First-principles data

cubic PbNbS3 (Pm-3m, No. 221) by rMS-RPBEl → volume of the conventional unit cell (Z = 1) 113.5 Å³
rhombohedral YCo2NiGa4 (R-3m, No. 166) by r²SCAN → volume of the conventional unit cell (hexagonal axes, 24 atoms) 356.5 Å³
Sc6As2PSe3 (C2/m) by PBEsol → volume of the conventional unit cell (Z = 2) 464.8 Å³, volume per atom 19.37 Å³
rhombohedral RbLiTa2O6 (R3m, No. 160) by PBEsol → volume of the conventional unit cell (hexagonal axes) 382.6 Å³, number of atoms in the cell 30
Bi2RuAlO6 (Fm-3m) by PBEsol → volume of the conventional unit cell (Z = 4) 454.8 Å³
hexagonal caesium sulfide (P63/mmc, No. 194) by PET-MAD-S 1.6 (machine-learned potential) → volume of the conventional unit cell 228.6 Å³, number of formula units Z 2
tetragonal Fe5BGe2 (I4/mcm, No. 140) by r²SCAN → volume of the conventional unit cell (Z = 4) 363.0 Å³
C49 hafnium digermanide by r²SCAN → volume of the conventional unit cell 212.5 Å³, number of atoms in the cell 12, volume per atom 17.71 Å³
monoclinic zirconium dioxide by HSE06+D3 → volume of the conventional unit cell (12 atoms) 136.9 Å³, volume per atom 11.41 Å³
orthorhombic W2CrMoO12 (Pmm2, No. 25) by WC → volume of the conventional unit cell 218.5 Å³, number of atoms in the cell 16, volume per atom 13.66 Å³
tetragonal NbH5 (I4/m, No. 87) by r2SCAN+D3(BJ) → volume of the conventional unit cell (Z = 2) 71.27 Å³, volume per atom 5.939 Å³
SiS2 (P6322) by MACE-MPA-0 (machine-learned potential) → volume of the conventional unit cell 352.3 Å³, number of atoms in the cell 12, volume per atom 29.35 Å³
orthorhombic ZrPdGe (Pnma, No. 62) by OFR2 → volume of the conventional unit cell 202.4 Å³, number of formula units Z 4
cubic BiPdS (P213, No. 198) by r²SCAN → volume of the conventional unit cell 255.6 Å³, number of atoms in the cell 12
triclinic ZnAsSe2S (P-1, No. 2) by rVV10 → volume of the conventional unit cell 236.5 Å³, number of atoms in the cell 10
hexagonal TiPo (P63/mmc, No. 194) by N12 → volume of the conventional unit cell (Z = 2) 90.70 Å³, volume per atom 22.67 Å³